{"compound": "Co2GeSi", "space_group": "No. 4", "method": "DFT (r2SCAN)", "T_vis (daylight, 10 nm thick film) [%]": 26, "plasmonic figure of merit −ε′/ε″ at 633 nm": 0.00, "reflectance R at λ = 633 nm [%]": 49, "polarised reflectance contrast ΔR at 633 nm [points]": 0}
{"compound": "GaSb3SnZn", "space_group": "No. 44", "method": "r2SCAN+rVV10", "T_vis (daylight, 10 nm thick film) [%]": 32, "plasmonic figure of merit −ε′/ε″ at 1550 nm": 0.00, "reflectance R at λ = 1550 nm [%]": 41, "polarised reflectance contrast ΔR at 1550 nm [points]": 2}